First-principles data

## double perovskite WCdBa2O6
DFT-PBEsol results
frequency of the lowest Γ-point optical mode (negative values denote imaginary frequencies): -106.0 1/cm

## B2 GaRu in Pm-3m, biaxial ε∥ = +1%, (110) plane
PET-MAD-S 1.6 (machine-learned potential) results
frequency of the lowest Γ-point optical mode (negative values denote imaginary frequencies): 193.8 1/cm

## NbWC in P4/nmm
DFT-PBEsol results
frequency of the lowest Γ-point optical mode (negative values denote imaginary frequencies): 109.7 1/cm
300 K lattice-scattering resistivity in the basal plane: 25.89 μΩ-cm
ρph(300 K) along c: 22.36 μΩ-cm
λe-ph: 0.894
300 K electron mean free path: 4.140 nm

## Nb2TiCN2 in I4/mmm
PET-MAD-S 1.6 (machine-learned potential) results
frequency of the lowest Γ-point optical mode (negative values denote imaginary frequencies): 128.6 1/cm

## MoWC in P3m1
DFT-PBEsol results
frequency of the lowest Γ-point optical mode (negative values denote imaginary frequencies): 169.3 1/cm
300 K lattice-scattering resistivity in the basal plane: 14.71 μΩ-cm
ρph(300 K) along c: 8.644 μΩ-cm
λe-ph: 0.491
300 K electron mean free path: 6.670 nm

## cubic CeO2, biaxial ε∥ = -2%, (001) plane
DFT-r2SCAN results
frequency of the lowest Γ-point optical mode (negative values denote imaginary frequencies): 292.2 1/cm

## hcp Cd in P63/mmc
DFT-PBEsol results
frequency of the lowest Γ-point optical mode (negative values denote imaginary frequencies): 39.54 1/cm
300 K lattice-scattering resistivity in the basal plane: 7.315 μΩ-cm
ρph(300 K) along c: 8.978 μΩ-cm
λe-ph: 0.430
300 K electron mean free path: 16.30 nm
lab value: resistivity = 6.8 μΩ cm (in the basal plane, 298 K), resistivity = 7.79 μΩ cm (hcp, along c, 298 K), electron–phonon coupling constant = 0.42 (by McMillan's formula, from superconducting Tc)

## tetragonal YC2, -2% [001] uniaxial strain
DFT-r2SCAN results
frequency of the lowest Γ-point optical mode (negative values denote imaginary frequencies): 319.9 1/cm
300 K lattice-scattering resistivity in the basal plane: 19.27 μΩ-cm
ρph(300 K) along c: 9.188 μΩ-cm
λe-ph: 0.589
300 K electron mean free path: 7.697 nm
lab value: unstrained YC2 (CaC2 type, I4/mmm): resistivity = 30 μΩ cm (polycrystal, 293 K, hot-pressed, 3-20% porosity)